## ZnF2·4H2O (space group Pca21, No. 29)
r²SCAN + SOC results
valence-band spin splitting Δv: 0.00 meV
conduction-band spin splitting Δc: 0.00 meV

## TaNbCSe2 (space group P3m1, No. 156)
r²SCAN+rVV10 results
CIE L*: 66
CIE 1976 a* coordinate: 7
CIE 1976 b* coordinate: -2
CIELAB chroma C*: 7

## In6W0.75Te0.25O12 (space group R-3), random alloy
r2SCAN meta-GGA results
volume: 12.3 Å³ per atom

## film of fcc Al(111) on rhombohedral Ga2O3(0001)
r²SCAN+rVV10 with HSE06 band edges results
remark: this method failed a lab check: a barrier's change between two metals on one substrate
barrier height ΦBn: -0.0315 eV
barrier height ΦBp: 4.67 eV

## KNpF6 (space group P-31c), 237Np Mössbauer spectrum
r2SCAN meta-GGA results
Np Mössbauer shift δ (w.r.t. NpAl2): -39 mm/s

## BaxCa1−xSnO3 (x = 0.5)/AgNbO3 heterostructure on Ba0.5Ca0.5SnO3(001)
a dielectric-dependent hybrid + SOC results
valence band lineup (first layer measured from the second layer): -1.266 eV
calculated band gap of the first layer: 4.005 eV
calculated band gap of the second layer: 2.204 eV

## Ba2GeSb4S10 (space group P42/mbc, No. 135), interstitial hydrogen
r²SCAN+rVV10 with HSE06 band edges results
remark: further charges may be stable
(1+/1-) charge transition level above the VBM: 1.41 eV
(1+/1-) charge transition level below the CBM: 0.44 eV

## B8 BaO, ε_[1-100] = +2.4%, uniaxial
SG4 results
calculated band gap: 2.41 eV
measured: unstrained BaO (rocksalt, Fm-3m): band gap = 4.0 eV

## LiCa2SbO (space group P4/mmm, No. 123)
HSE06 hybrid DFT results
valence band complexity factor Nv*K* from HSE06: 1.9
hole mass mh along the lowest-mass direction with the HSE06 hybrid functional: 0.07 mₑ
largest principal hole effective mass (HSE06): 0.57 mₑ
smallest HSE06 direct gap between the top two valence bands near the band edge: 0.50 eV
assured hole complexity factor calculated with the HSE06 hybrid functional: 1.9
assured DOS mass md* for holes from HSE06: 0.27 mₑ

## UScTc2 (space group P4/mmm, No. 123)
r2SCAN meta-GGA results
volume: 18.0 Å³ per atom

## Sn3Ge12Si (space group R3m, No. 160)
SevenNet-l3i5 (machine-learned potential) results
ΔHf: 0.03 eV per atom

## Sc2Au2Ag3 (space group C2/m, No. 12)
GGA-PBEsol results
ΔHf: -0.46 eV per atom

## Zr5RuCo4(101) (space group P4/mmm, No. 123), 9.3 Å thick film
MACE-MPA-0 (machine-learned potential) results
specific surface energy: 2.01 J m⁻²

## ZrNi9Sn2 (space group P4/mmm, No. 123)
r2SCAN meta-GGA results
volume: 12.6 Å³ per atom

## SrRh2Si (space group Pmmn)
r2SCAN meta-GGA results
ε2 at 3 eV excluding the intraband (Drude) term: 11
ε2 at 5 eV excluding the intraband (Drude) term: 5.6

## Ti4TaZn3 (space group P4/mmm)
r2SCAN meta-GGA results
ΔHf: -0.16 eV per atom

## SrNb2O4 (space group Pbcm, No. 57)
r²SCANh results
static dielectric constant ε0: 11.4

## Sc3Ru2RhAl3 (space group P-62m)
r2SCAN meta-GGA results
average Bader charge of Sc: 1.56 e
average Bader charge of Ru: -2.75 e
average Bader charge of Rh: -3.47 e
average Bader charge of Al: 1.43 e

## Ga5P3Te2S (space group Pmm2)
r2SCAN meta-GGA results
electron DOS mass mde: 0.21 mₑ
conduction band effective density of states Nc at 300 K: 2.5e+18 per cm³
energy separation between the two lowest conduction bands: 0.93 eV
mh*: 0.52 mₑ
mdh*: 1.2 mₑ
effective density of states at the valence band edge at 300 K: 3.3e+19 per cm³

## Cu3NbTe2Se2 (space group Cmm2, No. 35)
r²SCAN+rVV10 results
Vzz(Se): -8.73 ×10²¹ V/m²
η of the EFG at Se: 0.01

## W3Te4Se2 (space group P3m1, No. 156)
r²SCAN and r²SCAN+rVV10 results
ion-clamped dielectric constant: 13.1
ionic dielectric constant ε_ion: 0.51
refractive index: 3.62
Δn: 1.515
reflectance R (hν < Eg): 0.321
electronic part of the polarisability (αel): 42.4 Å³ per formula unit

## Er2BiN2 (space group I4/mmm, No. 139), same cell size and shape as Er2BiO2
GGA-PBEsol results
density of electronic states g(E) within roughly 0.2 eV on either side of the Fermi level: 2.639 states/eV per atom
spin polarization ratio near the Fermi energy: -64.83 %
highest spin moment of any atom: 2.764 μ_B

## LiSiB6 (space group Cmce, No. 64)
r2SCAN meta-GGA results
phonon cut-off frequency ν_max: 991 cm-1
average phonon frequency ⟨ω⟩: 610 cm-1
Debye temp. (from avg. phonon frequency): 1170 K
largest gap in the phonon spectrum: 0 cm-1
E_ZPE: 113.4 meV atom⁻¹
specific heat at constant volume at 298 K: 1.05 J g⁻¹ K⁻¹

## CaIrPtSi2 (space group I-4m2, No. 119)
DFT-LDA results
lowest optical phonon frequency at Γ (imaginary shown as negative): 107.6 cm-1